Calculated properties

formula  space group  method  result
BiInS  C2/m  vdW-DF-cx  unit cell volume (Z = 4) 340.4 Å³; volume per atom 28.37 Å³
Sc3FeIn  Pm-3m  PET-OMat-S (machine-learned potential)  unit cell volume (Z = 1) 112.2 Å³
perovskite cadmium metastannate  -  r2SCAN meta-GGA  unit cell volume 242.4 Å³; number of atoms in the cell 20
Hf2Rh  P-3m1  optB88-vdW  unit cell volume (Z = 2) 110.5 Å³; volume per atom 18.42 Å³